We ran GGA-PBEsol on NbPd3 [Pmmn] and found that its density of states within about 0.4 eV of the Fermi level is 0.584 states/eV per atom. We ran HSE06 on a neutral native Pd interstitial (Pd_i) in Pd2SnSe3 [P-3] (supercell of 36 atoms) and found that its density of states within about 0.4 eV of the Fermi level is 0.419 states/eV per atom. When Ti at the Ta position (Ti_Ta) (site 3 of 3) in ZrTa5Al2C4 [P-3m1] (substitution level 1/20) is calculated with HSE06, the density of states within about 0.4 eV of the Fermi level is 0.229 states/eV per atom. When SrMnIrAs2 [F222] ([001] axis strained uniaxially by +1.6%) is calculated with r²SCAN, the density of states within about 0.4 eV of the Fermi level is 0.454 states/eV per atom, the largest spin moment on one atom is 3.580 μB, the energy relative to the unstrained cell is 0.816 meV/atom and the uniaxial stress, positive in tension is 0.614 GPa. When Se substituting for S in MgSc3S [Pm-3m] (12.5% Se) is calculated with v2-sregTM, the density of states within about 0.4 eV of the Fermi level is 0.871 states/eV per atom. When TiV2MoN4 [P3m1] is calculated with MS-PBEl, the density of states within about 0.4 eV of the Fermi level is 0.390 states/eV per atom. We ran r²SCAN on Co2NiAl5 [R-3m] and found that its density of states within about 0.4 eV of the Fermi level is 0.624 states/eV per atom, its spin polarisation near the Fermi level is -47.33 % and its largest spin moment on one atom is 1.779 μB. When Hf2ZnN [C2/m] is calculated with LDA, the density of states within about 0.4 eV of the Fermi level is 0.430 states/eV per atom. When half-Heusler YbPtSb is calculated with optB88-vdW, the density of states within about 0.4 eV of the Fermi level is 0.680 states/eV per atom. When B at the C position (B_C) (site 1 of 2) in Ti5C3P2 [R-3m] (substitution level 1/12) is calculated with r²SCAN+D3(BJ)-ATM, the density of states within about 0.4 eV of the Fermi level is 0.396 states/eV per atom. When Pd3CuAgSb [Pmmm] (1/1 superlattice) is calculated with GGA-PBEsol, the density of states within about 0.4 eV of the Fermi level is 0.385 states/eV per atom, the shear modulus (Hill average) is 49.30 GPa, the Young's modulus (Hill average) is 134.1 GPa, the Poisson's ratio (Hill average) is 0.360, the longitudinal speed of sound in a polycrystal is 4.523 km/s and the transverse speed of sound in a polycrystal is 2.114 km/s. We ran TPSS on AgSbAs [P213] (at a pressure of 1 GPa) and found that its density of states within about 0.4 eV of the Fermi level is 0.460 states/eV per atom. We ran r²SCAN+D3(BJ) on 4H(a)-tantalum diselenide (+4.5% biaxial strain parallel to (0001), zero out-of-plane strain) and found that its density of states within about 0.4 eV of the Fermi level is 0.698 states/eV per atom, its energy relative to the unstrained cell is 57.40 meV/atom and its mean in-plane stress, positive in tension is 8.573 GPa. When a neutral native C interstitial (C_i) in Ti5NbCN5 [P3m1] (supercell of 48 atoms) is calculated with r²SCAN+SOC, the density of states within about 0.4 eV of the Fermi level is 0.371 states/eV per atom. When a neutral Ca-on-Sn antisite defect (Ca_Sn) (next to 8 Ca and 2 Sn) in Ca4MgSn3 [C2/c] (supercell of 32 atoms) is calculated with HSE03 (remark: doubtful), the density of states within about 0.4 eV of the Fermi level is 0.181 states/eV per atom. We ran r²SCAN+rVV10 on Cu at the Ni position (Cu_Ni) in VNi2Al [P4/mmm] (substitution level 1/16) and found that its density of states within about 0.4 eV of the Fermi level is 0.855 states/eV per atom.